DFT results

* LiO4Sr2Tl [P2/m, monoclinic]: r2SCAN meta-GGA net magnetic moment per formula unit 0.00 μB
* BF4Tl [Pnma, orthorhombic]: r²SCAN+rVV10 net magnetic moment per formula unit 0.00 μB
* CaFeO3 [P2_1/c, monoclinic]: PBE0 net magnetic moment per formula unit 0.00 μB
* BaCr2LaO6 [P4/mmm, tetragonal]: r²SCAN+U net magnetic moment per formula unit 0.00 μB
* Er2MnN3 [Immm]: r2SCAN meta-GGA (remark: 4f moments left out) net magnetic moment per formula unit 0.00 μB
* K2O10UW2 [Pnma, orthorhombic]: r2SCAN meta-GGA net magnetic moment per formula unit 0.00 μB
* CsI3V [P6_3/mmc, hexagonal]: PBEsol0 (remark: other calculations of this phase find no net moment) net magnetic moment per formula unit 3.0 μB
* B2CoCrO6 [R-3, rhombohedral]: r²SCAN+U net magnetic moment per formula unit 0.00 μB